Computed values

According to r2SCAN meta-GGA, WNi6Zn (space group P4/mmm, #123) has a V/N of 11 Å³/atom.
According to r2SCAN meta-GGA, Ca2Au4Zn3Ge (space group P-4m2, #115) has a density of states at the Fermi level of 0.37 per eV per atom.
According to GGA-PBEsol, Cu4La3SbO4S2Se2 (space group I4mm, #107) has a V/N of 16 Å³/atom.
According to HSE06 + SOC, valence-band holes in BaPb (space group Cmcm, #63) has a thermoelectric power at 900 K and a carrier density of 1e+18 cm⁻³ of -18 uV/K, a thermoelectric power at 900 K and a carrier density of 1e+19 cm⁻³ of -18 uV/K, a thermoelectric power at 900 K and a carrier density of 1e+20 cm⁻³ of -17 uV/K and a thermoelectric power at 900 K and a carrier density of 1e+21 cm⁻³ of -3 uV/K.
At the r2SCAN meta-GGA level, NaErSe2 (space group R-3m, #166) (remark: 4f levels left out) shows an energy above the convex hull of 0.0 meV atom⁻¹ and a density of 5.78 g/cm^3.
According to r²SCAN with HSE06 band edges, a copper monovacancy (V_Cu) in ordered CuGa0.5Al0.5SeS (space group C2, #5) (Wyckoff position 2a at (0, 0, 0), chemical potentials most favourable to the defect) has a defect formation energy E^f for a mid-gap Fermi level of -0.35 eV.
According to optPBE-vdW, Zr2TiVN4 (space group R3m) (remark: doubtful: it includes the strain energy of another functional's geometry) has a ΔEf of -1.6 eV atom⁻¹.
According to DFT-LDA, the (100) surface of ScCoFeGe2 (space group I-4m2) (3.9 Å film) (remark: doubtful) has an E_vac − EF of 4.4 eV.
According to r2SCAN meta-GGA, ScCo4Au (space group F-43m, #216) has a magnetization M of 1.1 μ_B/atom.
According to r²SCAN+rVV10, P6/mmm TaB2(10-12) on R3m InGaZnO4(11-20) has a shortest interatomic distance across the interface of 1.92 angstrom and an interface dipole barrier of -0.31 eV.
According to r²SCAN+rVV10, Pm-3m CoGa(110) on a Fm-3m CaS(100) substrate has a shortest interatomic distance across the interface of 2.37 angstrom and an interface dipole barrier of 2.32 eV.
According to r2SCAN meta-GGA, Ta2V3Cr (space group R-3m, #166) has a worst-axis ρ0λ of 22.0 ×10⁻¹⁶ Ω m².
At the r2SCAN meta-GGA level, LaPO4 (space group I41/a) shows an O 2p PDOS per atom integrated over occupied states of 4.9 and a mean energy of the filled oxygen 2p states measured from the valence band edge of -2.53 eV.
According to r2SCAN meta-GGA, TiO2-II (space group Pbcn) has a NN Ti–O separation of 1.87 angstrom.
At the r2SCAN meta-GGA level, Sr3PtGa10O20 (space group C2/m, #12) shows a shear modulus of elasticity of 51.1 GPa, a Young's modulus E of 132 GPa, a Poisson's coefficient ν of 0.29, a density of 5.55 g/cm^3, a bulk modulus of 104 GPa and a universal anisotropy index A^U of 0.43.
According to r2SCAN meta-GGA, KHgZnF6 (space group P-31c, #163) has an absolute value of the nuclear quadrupole coupling constant of zinc of 3.72 MHz, a highest Zn NQR frequency of 1.11 MHz, a zz component of the F electric-field-gradient tensor in its principal axis system of 11.7 ×10²¹ V/m² and an asymmetry parameter η of the F EFG tensor of 0.62.